| Crystal | Symmetry | Method | Result | expt. |
|---|---|---|---|---|
| Na1 O8 S2 Tm1 | P21/m, no. 11 | r²SCAN | S_vib at 50 K 20 J/(mol K); S_vib at 100 K 68 J/(mol K); S_vib at 200 K 156 J/(mol K); S_vib at 298 K 228 J/(mol K); S_vib at 600 K 388 J/(mol K); S_vib at 1000 K 526 J/(mol K) | - |
| Cu1 La1 S3 Sr1 | Pnma, no. 62 | r²SCAN | S_vib at 50 K 21.0 J/(mol K); S_vib at 100 K 69.0 J/(mol K); S_vib at 200 K 148.2 J/(mol K); S_vib at 298 K 202.2 J/(mol K); S_vib at 600 K 303.6 J/(mol K); S_vib at 1000 K 379.2 J/(mol K) | - |
| N4 W1 Zn3 | I-42m, no. 121 | r²SCAN | S_vib at 50 K 11.2 J/(mol K); S_vib at 100 K 44.8 J/(mol K); S_vib at 200 K 110.4 J/(mol K); S_vib at 298 K 164.8 J/(mol K); S_vib at 600 K 282.4 J/(mol K); S_vib at 1000 K 379.2 J/(mol K) | - |
| LiNdTiO4 | P4/nmm | r²SCAN | S_vib at 50 K 7.0 J/(mol K); S_vib at 100 K 29.4 J/(mol K); S_vib at 200 K 82.6 J/(mol K); S_vib at 298 K 130.9 J/(mol K); S_vib at 600 K 235.2 J/(mol K); S_vib at 1000 K 320.6 J/(mol K) | - |
| Au1 Ba2 O6 Y1 | Fm-3m, no. 225 | r²SCAN | S_vib at 50 K 22 J/(mol K); S_vib at 100 K 76 J/(mol K); S_vib at 200 K 175 J/(mol K); S_vib at 298 K 251 J/(mol K); S_vib at 600 K 407 J/(mol K); S_vib at 1000 K 530 J/(mol K) | - |
| Ce1 O3 V1 | P21/c, no. 14 | r2SCAN+U | S_vib at 50 K 6.5 J/(mol K); S_vib at 100 K 24.5 J/(mol K); S_vib at 200 K 66.0 J/(mol K); S_vib at 298 K 102.0 J/(mol K); S_vib at 600 K 179.0 J/(mol K); S_vib at 1000 K 240.0 J/(mol K) | Ce1 O3 V1 (Pnma): standard entropy = 116.7 J/(mol K) (298 K) |
| In2 Mg4 N1 | I41/amd, no. 141 | r²SCAN | S_vib at 50 K 18.2 J/(mol K); S_vib at 100 K 63.0 J/(mol K); S_vib at 200 K 144.9 J/(mol K); S_vib at 298 K 204.4 J/(mol K); S_vib at 600 K 319.9 J/(mol K); S_vib at 1000 K 407.4 J/(mol K) | - |
| ordered Mg0.5Zn0.5Te | P-4m2, no. 115 | r2SCAN+rVV10 | S_vib at 50 K 13.6 J/(mol K); S_vib at 100 K 32.6 J/(mol K); S_vib at 200 K 60.4 J/(mol K); S_vib at 298 K 79.0 J/(mol K); S_vib at 600 K 112.8 J/(mol K); S_vib at 1000 K 138.2 J/(mol K) | - |
| Cs1 I3 Ti1 | C2/c, no. 15 | r2SCAN+U+rVV10 | S_vib at 50 K 68.5 J/(mol K); S_vib at 100 K 134.5 J/(mol K); S_vib at 200 K 213.5 J/(mol K); S_vib at 298 K 262.0 J/(mol K); S_vib at 600 K 348.0 J/(mol K); S_vib at 1000 K 411.5 J/(mol K) | - |
| Ag2CdSiSe2S2 | Fmm2 | r²SCAN | S_vib at 50 K 64.0 J/(mol K); S_vib at 100 K 134.4 J/(mol K); S_vib at 200 K 237.6 J/(mol K); S_vib at 298 K 308.0 J/(mol K); S_vib at 600 K 440.8 J/(mol K); S_vib at 1000 K 541.6 J/(mol K) | - |
| C6H5O2N | P-1, no. 2 | r2SCAN+rVV10 | S_vib at 50 K 18 J/(mol K); S_vib at 100 K 49 J/(mol K); S_vib at 200 K 99 J/(mol K); S_vib at 298 K 143 J/(mol K); S_vib at 600 K 262 J/(mol K); S_vib at 1000 K 389 J/(mol K) | - |
| As1 P5 | Cm, no. 8 | r2SCAN+rVV10 | S_vib at 50 K 13.8 J/(mol K); S_vib at 100 K 43.8 J/(mol K); S_vib at 200 K 103.2 J/(mol K); S_vib at 298 K 150.6 J/(mol K); S_vib at 600 K 246.0 J/(mol K); S_vib at 1000 K 321.0 J/(mol K) | - |
| Cr1 F4 In1 | C2/c, no. 15 | r2SCAN+U | S_vib at 50 K 21.6 J/(mol K); S_vib at 100 K 57.6 J/(mol K); S_vib at 200 K 120.0 J/(mol K); S_vib at 298 K 167.4 J/(mol K); S_vib at 600 K 263.4 J/(mol K); S_vib at 1000 K 337.2 J/(mol K) | - |
| Ba1 F6 Ga1 In1 | P3m1, no. 156 | r²SCAN | S_vib at 50 K 40.5 J/(mol K); S_vib at 100 K 105.3 J/(mol K); S_vib at 200 K 209.7 J/(mol K); S_vib at 298 K 285.3 J/(mol K); S_vib at 600 K 432.0 J/(mol K); S_vib at 1000 K 544.5 J/(mol K) | - |
| Sb1 Sr1 | P-62m, no. 189 | r2SCAN+rVV10 | S_vib at 50 K 15.0 J/(mol K); S_vib at 100 K 39.0 J/(mol K); S_vib at 200 K 70.2 J/(mol K); S_vib at 298 K 89.6 J/(mol K); S_vib at 600 K 124.0 J/(mol K); S_vib at 1000 K 149.4 J/(mol K) | - |
| Bi1 Cs3 O3 | P213, no. 198 | r2SCAN+rVV10 | S_vib at 50 K 60.2 J/(mol K); S_vib at 100 K 130.2 J/(mol K); S_vib at 200 K 222.6 J/(mol K); S_vib at 298 K 283.5 J/(mol K); S_vib at 600 K 399.0 J/(mol K); S_vib at 1000 K 486.5 J/(mol K) | - |
| Co1 F4 Rb2 | I4/mmm, no. 139 | r2SCAN+U | S_vib at 50 K 23.1 J/(mol K); S_vib at 100 K 74.2 J/(mol K); S_vib at 200 K 160.3 J/(mol K); S_vib at 298 K 221.2 J/(mol K); S_vib at 600 K 337.4 J/(mol K); S_vib at 1000 K 425.6 J/(mol K) | - |
| O5 Pb3 Ti1 | P21, no. 4 | r²SCAN | S_vib at 50 K 46.8 J/(mol K); S_vib at 100 K 107.1 J/(mol K); S_vib at 200 K 201.6 J/(mol K); S_vib at 298 K 271.8 J/(mol K); S_vib at 600 K 413.1 J/(mol K); S_vib at 1000 K 523.8 J/(mol K) | - |
| Cu2Ti3O8 | C2/m | r²SCAN | S_vib at 50 K 14 J/(mol K); S_vib at 100 K 55 J/(mol K); S_vib at 200 K 151 J/(mol K); S_vib at 298 K 239 J/(mol K); S_vib at 600 K 433 J/(mol K); S_vib at 1000 K 590 J/(mol K) | - |
| Sr6SeS5 | C2/m | r2SCAN+rVV10 | S_vib at 50 K 40 J/(mol K); S_vib at 100 K 140 J/(mol K); S_vib at 200 K 305 J/(mol K); S_vib at 298 K 415 J/(mol K); S_vib at 600 K 619 J/(mol K); S_vib at 1000 K 770 J/(mol K) | - |
| F3 Pd1 | P321, no. 150 | r²SCAN | S_vib at 50 K 10.4 J/(mol K); S_vib at 100 K 32.0 J/(mol K); S_vib at 200 K 73.6 J/(mol K); S_vib at 298 K 106.0 J/(mol K); S_vib at 600 K 170.0 J/(mol K); S_vib at 1000 K 219.6 J/(mol K) | - |
| SrLaFeSnO6 | Pc | r2SCAN+U | S_vib at 50 K 14 J/(mol K); S_vib at 100 K 56 J/(mol K); S_vib at 200 K 147 J/(mol K); S_vib at 298 K 221 J/(mol K); S_vib at 600 K 376 J/(mol K); S_vib at 1000 K 499 J/(mol K) | - |
| H3 K1 Rb2 | Immm, no. 71 | r2SCAN+rVV10 | S_vib at 50 K 35.4 J/(mol K); S_vib at 100 K 78.0 J/(mol K); S_vib at 200 K 133.2 J/(mol K); S_vib at 298 K 174.6 J/(mol K); S_vib at 600 K 263.4 J/(mol K); S_vib at 1000 K 336.0 J/(mol K) | - |
| RbPb2Br5 | I4/mcm | r2SCAN+rVV10 | S_vib at 50 K 97.6 J/(mol K); S_vib at 100 K 206.4 J/(mol K); S_vib at 200 K 336.0 J/(mol K); S_vib at 298 K 414.4 J/(mol K); S_vib at 600 K 552.8 J/(mol K); S_vib at 1000 K 654.4 J/(mol K) | - |
| In2 Mo1 O6 | P42/mnm, no. 136 | r²SCAN | S_vib at 50 K 12.6 J/(mol K); S_vib at 100 K 45.9 J/(mol K); S_vib at 200 K 118.8 J/(mol K); S_vib at 298 K 181.8 J/(mol K); S_vib at 600 K 316.8 J/(mol K); S_vib at 1000 K 426.6 J/(mol K) | - |
| La1 Ni1 Sn2 | Cmcm, no. 63 | r²SCAN | S_vib at 50 K 22.8 J/(mol K); S_vib at 100 K 64.0 J/(mol K); S_vib at 200 K 122.8 J/(mol K); S_vib at 298 K 160.4 J/(mol K); S_vib at 600 K 228.8 J/(mol K); S_vib at 1000 K 279.6 J/(mol K) | - |
| 1T-TiS2 | P-3m1, no. 164 | r2SCAN+rVV10 | S_vib at 50 K 5.7 J/(mol K); S_vib at 100 K 20.7 J/(mol K) | - |
| ABW-type CsAlSiO4 | - | r²SCAN | S_vib at 50 K 22.4 J/(mol K); S_vib at 100 K 53.2 J/(mol K); S_vib at 200 K 106.4 J/(mol K); S_vib at 298 K 149.8 J/(mol K); S_vib at 600 K 245.7 J/(mol K); S_vib at 1000 K 327.6 J/(mol K) | - |
| Ba1 Li2 Mg1 O8 P2 | P-3, no. 147 | r²SCAN | S_vib at 50 K 11 J/(mol K); S_vib at 100 K 48 J/(mol K); S_vib at 200 K 140 J/(mol K); S_vib at 298 K 224 J/(mol K); S_vib at 600 K 416 J/(mol K); S_vib at 1000 K 580 J/(mol K) | - |
| Au1 La4 Li1 O8 | Cmmm, no. 65 | r²SCAN | S_vib at 50 K 25 J/(mol K); S_vib at 100 K 92 J/(mol K); S_vib at 200 K 227 J/(mol K); S_vib at 298 K 335 J/(mol K); S_vib at 600 K 556 J/(mol K); S_vib at 1000 K 729 J/(mol K) | - |
| TbVO3 | Pnma | r2SCAN+U | S_vib at 50 K 6.0 J/(mol K); S_vib at 100 K 22.0 J/(mol K); S_vib at 200 K 60.5 J/(mol K); S_vib at 298 K 95.0 J/(mol K); S_vib at 600 K 170.0 J/(mol K); S_vib at 1000 K 231.0 J/(mol K) | - |
| Cl6 Cs4 Pb1 | R-3c, no. 167 | r2SCAN+rVV10 | S_vib at 50 K 122 J/(mol K); S_vib at 100 K 262 J/(mol K); S_vib at 200 K 436 J/(mol K); S_vib at 298 K 542 J/(mol K); S_vib at 600 K 732 J/(mol K); S_vib at 1000 K 871 J/(mol K) | - |